Task: estimate the PBEsol+DMFT result for cubic HfMnAuRh (F4̄3m, #216).
Answer: largest long-lived d-shell local moment in the paramagnetic state 3.856 μ_B and largest instantaneous d-electron local moment 3.955 μ_B

Task: estimate the PBEsol+DMFT result for monoclinic In₂V₂O₇ (C2/m, #12).
Answer: largest long-lived d-shell local moment in the paramagnetic state 0.766 μ_B and largest instantaneous d-electron local moment 1.599 μ_B

Task: estimate the PBEsol+DMFT result for CaPd4O8 (R-3m) (on the lattice of CaNi4O8).
Answer: largest long-lived d-shell local moment in the paramagnetic state 1.281 μ_B and largest instantaneous d-electron local moment 1.455 μ_B

Q: What does PBEsol+DMFT give for monoclinic TiAl₂ (P2/m, #10)?
A: The largest long-lived d-shell local moment in the paramagnetic state is 0.113 μ_B, the largest instantaneous d-electron local moment is 1.649 μ_B and the mass enhancement m*/m is 1.152.

Task: estimate the PBEsol+DMFT result for monoclinic CuSO₄ (C2/c, #15).
Answer: largest long-lived d-shell local moment in the paramagnetic state 0.871 μ_B and largest instantaneous d-electron local moment 0.943 μ_B

Q: What does PBEsol+DMFT give for rhombohedral Y₂MnZrS₆ (R3, #146) (-1.6% equibiaxial strain in (101̄0))?
A: The largest long-lived d-shell local moment in the paramagnetic state is 4.740 μ_B and the largest instantaneous d-electron local moment is 4.768 μ_B.

Q: What does PBEsol+DMFT give for cubic MnRu₂Sb (Fm3̄m, #225)?
A: The largest long-lived d-shell local moment in the paramagnetic state is 3.664 μ_B and the largest instantaneous d-electron local moment is 3.804 μ_B.

Task: estimate the PBEsol+DMFT result for NbMoRuCo (F-43m) (+2.4% uniaxial strain along [111]).
Answer: largest long-lived d-shell local moment in the paramagnetic state 0.611 μ_B, largest instantaneous d-electron local moment 1.773 μ_B and mass enhancement m*/m 1.487

Task: estimate the PBEsol+DMFT result for orthorhombic SnTi₂O (Cmmm, #65).
Answer: largest long-lived d-shell local moment in the paramagnetic state 0.087 μ_B, largest instantaneous d-electron local moment 1.597 μ_B and mass enhancement m*/m 1.236

Q: What does PBEsol+DMFT give for Ti2Ru3PtAl2 (I-4m2)?
A: The largest long-lived d-shell local moment in the paramagnetic state is 0.040 μ_B and the largest instantaneous d-electron local moment is 1.526 μ_B.

Q: What does PBEsol+DMFT give for triclinic Ni₃Fe₂Co (P1, #1)?
A: The largest long-lived d-shell local moment in the paramagnetic state is 2.252 μ_B and the largest instantaneous d-electron local moment is 2.599 μ_B.

Task: estimate the PBEsol+DMFT result for tetragonal Rh₂Co₃ (I4/mmm, #139) (at a pressure of 4 GPa).
Answer: largest long-lived d-shell local moment in the paramagnetic state 0.892 μ_B, largest instantaneous d-electron local moment 1.654 μ_B and mass enhancement m*/m 2.177

Q: What does PBEsol+DMFT give for hexagonal Ti₄AlSiC₂ (P6̄m2, #187)?
A: The largest long-lived d-shell local moment in the paramagnetic state is 0.086 μ_B, the largest instantaneous d-electron local moment is 1.566 μ_B and the mass enhancement m*/m is 1.102.

Q: What does PBEsol+DMFT give for trigonal Mn₂NiPt₉ (P3̄m1, #164)?
A: The largest long-lived d-shell local moment in the paramagnetic state is 3.896 μ_B and the largest instantaneous d-electron local moment is 4.011 μ_B.

Task: estimate the PBEsol+DMFT result for monoclinic PdTi₂Te₄ (C2/m, #12).
Answer: largest long-lived d-shell local moment in the paramagnetic state 0.269 μ_B, largest instantaneous d-electron local moment 1.630 μ_B and mass enhancement m*/m 1.231

Q: What does PBEsol+DMFT give for orthorhombic Mn₅CoSn₆ (Immm, #71)?
A: The largest long-lived d-shell local moment in the paramagnetic state is 2.382 μ_B and the largest instantaneous d-electron local moment is 2.855 μ_B.